Simulation summary

compound & symmetry & system & functional & remark & result \\
\hline
Ba2Ca2Bi2O & I4/mmm & (100) surface, ending in Ba2Ca2Bi2O over Ba2Ca2Bi2O & r²SCAN+rVV10 & - & tensile surface stress averaged over directions 0.7 N/m \\
O$_{6}$SbTaTi & P-31c, #163 & - & r2SCAN meta-GGA & - & calculated band gap 1.1 eV \\
Ag$_{5}$Ba$_{6}$Pd & Cmmm, #65 & - & r2SCAN meta-GGA & - & electrons per atom (filled shells, Ba 5p) 6.0; band centre from the Fermi level (filled shells, Ba 5p) -14.36 eV; electrons per atom (filled shells, Pd 4d) 9.7; band centre from the Fermi level (filled shells, Pd 4d) -2.54 eV; electrons per atom (filled shells, Ag 4d) 9.9; band centre from the Fermi level (filled shells, Ag 4d) -4.96 eV \\
aluminium monoxycarbide (Al$_{2}$CO) & R-3m, #166 & holes & r²SCAN with spin–orbit coupling & The undoped crystal's own electrons and holes change the coefficient by 10 μV/K or more up to 10¹⁸ per cm³ at 900 K, and the second set's often at heavier doping and lower temperature too. Those values hang on the gap, and on giving electrons and holes the same relaxation time. r2SCAN usually makes a gap too narrow. HSE06 gives these bands a gap of 1.76 eV & Seebeck coefficient at 900 K (doping 1e+18 per cm³) 695 μV/K; Seebeck coefficient at 900 K (doping 1e+19 per cm³) 507 μV/K; Seebeck coefficient at 900 K (doping 1e+20 per cm³) 308 μV/K; Seebeck coefficient at 900 K (doping 1e+21 per cm³) 114 μV/K \\